Computed values

## LiAlC (F-43m)
r²SCAN results
conventional cell volume: 117.0 Å³
number of formula units Z: 4

## rhombohedral AuCs3K2Sb2 (R-3m)
r2SCAN+D3(BJ) results
unit cell volume (hexagonal axes): 964.2 Å³
number of atoms in the cell: 24
volume per atom: 40.17 Å³

## CdHgSe2 (P4/mmm)
HSEsol results
conventional cell volume: 89.55 Å³
number of atoms in the cell: 4

## orthorhombic FeGeOTe (P2_12_12_1)
r²SCAN results
unit-cell volume: 330.9 Å³
number of formula units Z: 4

## orthorhombic Ru3Si3WZr2 (Amm2)
PET-OMat-S (machine-learned potential) results
unit cell volume (18 atoms): 276.6 Å³

## rhombohedral ordered Sn0.0625Ge0.875Si0.0625 (R3m)
r²SCAN results
volume of the unit cell (hexagonal axes, 48 atoms): 1123 Å³
volume per atom: 23.39 Å³

## cubic O3Se5Zn4 (P-43m)
LDA results
cell volume V: 197.1 Å³
number of atoms in the cell: 12
volume per atom: 16.42 Å³

## Ge2C3 (C2/m)
GFN1-xTB (tight binding) results
unit cell volume (Z = 4): 226.4 Å³

## ScY2P (R-3m)
r²SCAN results
conventional cell volume (hexagonal axes, Z = 3): 334.9 Å³
volume per atom: 27.91 Å³

## orthorhombic NbSiZr (Ima2)
GGA-PBEsol results
cell volume (Z = 4): 207.5 Å³
volume per atom: 17.29 Å³

## tetragonal InKTe2 (I4/mcm)
PET-OMat-S (machine-learned potential) results
volume of the conventional unit cell (16 atoms): 583.7 Å³

## rhombohedral Lu2Te3 (R-3m)
MACE-MPA-0+D3(BJ) (machine-learned potential) results
unit cell volume (hexagonal axes, 15 atoms): 512.1 Å³
volume per atom: 34.14 Å³

## trigonal O2Sn (P3_221)
r²SCAN results
unit cell volume (9 atoms): 150.6 Å³

## spinel Al2HgS4
GGA-PBEsol results
unit cell volume: 1085 Å³
number of atoms in the cell: 56

## Zn2C3 (C2/m)
PET-OMat-S (machine-learned potential) results
remark: doubtful
volume of the conventional unit cell (10 atoms): 118.8 Å³

## xieite (Cr2FeO4)
r2SCAN+U results
volume of the conventional unit cell (28 atoms): 268.5 Å³
volume per atom: 9.590 Å³